Calculated properties

| compound | method | remark | interfacial work of separation [J m⁻²] |
|---|---|---|---|
| tetragonal Mo3B2(100)/hexagonal YCuO2(11-22) | r2SCAN+rVV10 | this method failed a lab check: work of separation | 2.63 |